orthorhombic Co3Ga2Ge2 (Immm) / PBEsol+DMFT at 600 K with a fixed double counting / magnetic ions' share of the states at the poorer edge of the gap by DMFT, taken as 0 if there is no gap or a wide band sets it 0.00 %
β-diiron trioxide / PBEsol+DMFT at 600 K / magnetic ions' share of the states at the poorer edge of the gap by DMFT, taken as 0 if there is no gap or a wide band sets it 40 %
cubic Mn22SnB6 (Fm-3m), double counting: fixed, bands: r2scan, kelvin: 600 / r2SCAN+DMFT at 600 K with a fixed double counting / magnetic ions' share of the states at the poorer edge of the gap by DMFT, taken as 0 if there is no gap or a wide band sets it 0.00 %
cubic PdTe2 (palladium ditelluride) (Pa-3), double counting: fixed, bands: pbesol, kelvin: 600 / PBEsol+DMFT at 600 K with a fixed double counting / magnetic ions' share of the states at the poorer edge of the gap by DMFT, taken as 0 if there is no gap or a wide band sets it 0.00 %
Sr4V3O10 (I4/mmm), double counting: fixed, bands: r2scan, kelvin: 600 / r2SCAN+DMFT at 600 K with a fixed double counting / magnetic ions' share of the states at the poorer edge of the gap by DMFT, taken as 0 if there is no gap or a wide band sets it 0.00 %